Calculated properties

1. Sn$_{2}$Cu$_{3}$Ni$_{3}$ (space group Amm2): PBEsol unit cell volume (16 atoms) 208.9 Å³
2. Ni2CrTe3 (space group P21/m): r²SCAN+rVV10 conventional cell volume (Z = 2) 265.6 Å³
3. HgBe$_{3}$Se$_{4}$ (space group P$\bar{4}$3m): HSE06 conventional cell volume 158.8 Å³, number of atoms in the cell 8
4. GaSeF (space group C2/m): vdW-DF-cx volume of the unit cell (Z = 4) 233.5 Å³, volume per atom 19.46 Å³
5. BiAc$_{2}$Li$_{4}$Rb$_{2}$Sb$_{3}$ (space group Cm): PET-MAD-S 1.6 (machine-learned potential) cell volume 779.1 Å³, number of atoms in the cell 24
6. Hf2SnS6 (space group C2/m): r²SCAN+D3(BJ) conventional cell volume (18 atoms) 409.5 Å³
7. Li$_{8}$SiO$_{6}$ (space group P6$_{3}$cm): PET-OMAD-S+D3(BJ) (machine-learned potential) volume of the unit cell (Z = 2) 255.4 Å³, volume per atom 8.512 Å³
8. Al4C3 (space group Fd-3m): r2SCAN unit cell volume 625.5 Å³, number of formula units Z 8, volume per atom 11.17 Å³
9. rock-salt YBi (space group Fm-3m): HSE06 unit cell volume 250.4 Å³, number of atoms in the cell 8
10. PbGa8Ti7O28 (space group P1): HSE06 volume of the conventional unit cell (Z = 1) 532.0 Å³, volume per atom 12.09 Å³
11. Fe$_{4}$As$_{4}$Te$_{3}$Se (space group P1): PBEsol unit cell volume 203.2 Å³, number of formula units Z 1
12. Ga$_{2}$Sb$_{2}$Se$_{3}$Te$_{3}$ (space group C2/m): PBEsol cell volume 536.4 Å³, number of formula units Z 2
13. Ag$_{3}$PSe$_{4}$ (space group Pmn2$_{1}$): r²SCAN+rVV10 unit cell volume (Z = 2) 380.0 Å³
14. ZrTi3Hg5 (space group I4mm): PBEsol unit cell volume (Z = 2) 338.6 Å³, volume per atom 18.81 Å³
15. diamond-cubic Ge (space group Fd-3m): SevenNet-0 (machine-learned potential) volume of the conventional unit cell 190.2 Å³, number of atoms in the cell 8, volume per atom 23.77 Å³
16. GaInBP$_{3}$ (space group Cm): PBEsol conventional cell volume (12 atoms) 219.3 Å³
17. PtLaSi$_{2}$ (space group Cmcm): r2SCAN volume of the unit cell (16 atoms) 315.0 Å³, volume per atom 19.69 Å³
18. InTe (space group C2/m): vdW-DF2 volume of the unit cell 333.0 Å³, number of atoms in the cell 8, volume per atom 41.63 Å³
19. Ga$_{2}$Zn$_{3}$MgAu$_{2}$Ca$_{2}$ (space group C2): PBEsol volume of the unit cell (20 atoms) 385.4 Å³
20. PtNiAl2 (space group I4/mmm): PBEsol volume of the conventional unit cell (16 atoms) 210.7 Å³
21. Cu$_{2}$FeCd$_{3}$O$_{6}$ (space group C2/m): HSE12s (remark: doubtful) unit cell volume (24 atoms) 279.4 Å³
22. NaC (space group I4$_{1}$/acd): PET-OMAD-S (machine-learned potential) cell volume V 565.5 Å³, number of formula units Z 16, volume per atom 17.67 Å³
23. Y$_{4}$SeS$_{2}$ (space group R$\bar{3}$m): r2SCAN unit cell volume (hexagonal axes) 508.6 Å³, number of formula units Z 3
24. SiGe (space group I$\bar{4}$m2): r2SCAN unit cell volume 67.69 Å³, number of formula units Z 2, volume per atom 16.92 Å³
25. Ga2AlAs3 (space group P63mc): PBE unit cell volume (12 atoms) 284.0 Å³
26. CaPt2Ga2 (space group I4/mmm): r2SCAN unit-cell volume 183.8 Å³, number of formula units Z 2, volume per atom 18.38 Å³
27. Mo$_{2}$CuCsO$_{8}$ (space group P$\bar{3}$): r²SCAN+U unit-cell volume (12 atoms) 208.1 Å³
28. olivine ZnTm$_{2}$S$_{4}$: HSEsol conventional cell volume (28 atoms) 630.6 Å³
29. Hf$_{5}$C$_{2}$N$_{3}$ (space group R$\bar{3}$m): LAK volume of the unit cell (hexagonal axes, Z = 3) 363.9 Å³
30. Sn$_{2}$InSb (space group Pmmn): r²SCAN+rVV10 volume of the unit cell (8 atoms) 280.5 Å³
31. Sb$_{8}$O$_{11}$ (space group P3m1): r²SCAN+rVV10 cell volume 1032 Å³, number of atoms in the cell 57
32. Ru$_{4}$MnGe$_{3}$ (space group I4/mmm): MACE-MPA-0 (machine-learned potential) volume of the unit cell 220.2 Å³, number of atoms in the cell 16